ordered Cd0.2Zn0.8Se (#139) / PET-OMat-S (machine-learned potential) / unit cell volume 408.6 Å³ / number of atoms in the cell 20
Mg3V4Ru8Ge (#221) / PBEsol / unit-cell volume 215.5 Å³ / number of formula units Z 1
PdCuAl4 (#123) / PET-OMat-S (machine-learned potential) / volume of the conventional unit cell (Z = 1) 101.8 Å³
W2SO9 (#65) / PBE / volume of the unit cell (Z = 2) 321.7 Å³ / volume per atom 13.40 Å³
Ta2Ag3 (#139) / MACE-MPA-0 (machine-learned potential) / conventional cell volume (Z = 2) 176.3 Å³ / volume per atom 17.63 Å³
Ta8W (#139) / r²SCAN+rVV10 / conventional cell volume (18 atoms) 317.0 Å³ / volume per atom 17.61 Å³
half-Heusler GdPdBi / r²SCAN+rVV10 / cell volume 300.0 Å³ / number of formula units Z 4
Ag2MnSe3S (#11) / r²SCAN+rVV10 / volume of the conventional unit cell 286.3 Å³ / number of atoms in the cell 14 / volume per atom 20.45 Å³
NbW2 (I4/mmm) / PET-OMAD-S (machine-learned potential) / cell volume V 97.69 Å³ / number of atoms in the cell 6 / volume per atom 16.28 Å³
CdBr3 (C2) / MS-PBEl / volume of the conventional unit cell 731.6 Å³ / number of atoms in the cell 16
MgHgS2 (P3m1) / rSCAN / volume of the unit cell 97.66 Å³ / number of atoms in the cell 4
CuReO4 (#152) / r2SCAN / unit-cell volume 301.7 Å³ / number of formula units Z 3 / volume per atom 16.76 Å³
RbCdInI6 (#149) / r2SCAN / unit cell volume (Z = 1) 414.4 Å³ / volume per atom 46.05 Å³
KNiF5 (P212121) / r2SCAN / conventional cell volume 378.3 Å³ / number of formula units Z 4
Fe3RhCo2 (#51) / PBE / cell volume V 146.6 Å³ / number of formula units Z 2
wurtzite ZnTe (P63mc) / LDA / cell volume V 106.6 Å³ / number of atoms in the cell 4
LuScSe2O6F2 (#6) / HSE06 / conventional cell volume (Z = 1) 183.2 Å³
MgHgSn2As4 (#82) / r²SCAN+rVV10 / unit-cell volume (16 atoms) 442.9 Å³ / volume per atom 27.68 Å³
La2O3 (Pnma) / r2SCAN / unit cell volume (Z = 4) 315.8 Å³
BC8 Ge / revPBE / cell volume V (16 atoms) 372.8 Å³
InGa2P3 (#186) / LDA / unit cell volume 256.6 Å³ / number of formula units Z 2
MgLaAuZn (Imm2) / PBEsol / unit cell volume (8 atoms) 173.8 Å³
Pt4Se3Br2 (I-4m2) / r²SCAN+rVV10 / cell volume V (18 atoms) 414.0 Å³ / volume per atom 23.00 Å³
PbHfO3 (Ima2) / LDA+U / volume of the conventional unit cell 292.1 Å³ / number of atoms in the cell 20